Calculated properties

With r2SCAN+rVV10, we obtain for FeSb2Se4 (C2/m) an effective mass of electrons along the crystallographic b axis of 1.2 m_e, an effective electron mass at 8° to the a direction of 1.8 m_e and an electron effective mass at 8° from the normal to the ab plane of 2.9 m_e. Calculations on Cu2BiYO2Se2 (P4mm) with DFT (r2SCAN) yield a conduction-band effective mass parallel to the ab plane of 0.18 m_e and an electron effective mass along c of 0.55 m_e. With r2SCAN+U+rVV10, we obtain for FeBa2O3Br (P4/nmm) a conduction-band effective mass parallel to the ab plane of 26 m_e. With DFT (r2SCAN), we obtain for ULi7Se6 (R3) a conduction-band effective mass parallel to the ab plane of 8.7 m_e.